HSE06 gives Rb4ThSe4 (P-1) a conventional cell volume (9 atoms) of 366.8 Å³.
rev-vdW-DF2 predicts that BaSb₂O₄ (C2/m) has a conventional cell volume (28 atoms) of 576.4 Å³ and a volume per atom of 20.58 Å³.
PBE predicts that Ge₅SiN₈ (F4̄3m) has a conventional cell volume of 556.6 Å³ and a number of formula units Z of 4.
r2SCAN+U+rVV10 gives Pb₇Ti₃O₂₀ (Cmmm) a conventional cell volume of 766.8 Å³, a number of atoms in the cell of 60 and a volume per atom of 12.78 Å³.
r²SCAN predicts that LaO(OH) (P2₁3) has a conventional cell volume of 213.1 Å³ and a number of atoms in the cell of 16.
PET-MAD-S 1.6 (machine-learned potential) gives Li₂CdSiS₂Se₂ (C2) a conventional cell volume (Z = 2) of 353.3 Å³.
r²SCAN gives Cs₂C₂ (P6̄2m) a conventional cell volume (12 atoms) of 383.2 Å³ and a volume per atom of 31.93 Å³.
PET-OMat-S (machine-learned potential) gives NiCrO3 (R3) (remark: doubtful) a conventional cell volume (hexagonal axes) of 298.2 Å³ and a number of atoms in the cell of 30.
r²SCAN gives Pd3Ag2Pb (Cmmm) a conventional cell volume (12 atoms) of 205.1 Å³.
r2SCAN+rVV10 predicts that Ba₃CaTe₄ (P2/c) has a conventional cell volume (16 atoms) of 646.2 Å³ and a volume per atom of 40.39 Å³.
r²SCAN predicts that SrScZrN3 (I4mm) has a conventional cell volume (12 atoms) of 185.0 Å³.
PET-OMAD-S (machine-learned potential) predicts that InGaAl₂P₄ (R3m) has a conventional cell volume (hexagonal axes, 24 atoms) of 517.1 Å³.
optB86b-vdW predicts that tetragonal SnO has a conventional cell volume of 70.67 Å³, a number of formula units Z of 2 and a volume per atom of 17.67 Å³.
r²SCAN gives SmY₁₅O₂₄ (C2) a conventional cell volume (Z = 2) of 1202 Å³.
r²SCAN predicts that Al2GeO5 (Cc) has a conventional cell volume (32 atoms) of 288.6 Å³ and a volume per atom of 9.020 Å³.
r²SCAN gives NaBiS₂ (I4₁/amd) a conventional cell volume (16 atoms) of 374.3 Å³ and a volume per atom of 23.39 Å³.